SevenNet-0 (machine-learned potential) run on Ba2CuAgN (P4/mmm) finished: conventional cell volume (5 atoms) = 130.3 Å³
HSE06 run on cristobalite-type AlPO4 (I-4) finished: conventional cell volume (12 atoms) = 191.8 Å³, volume per atom = 15.98 Å³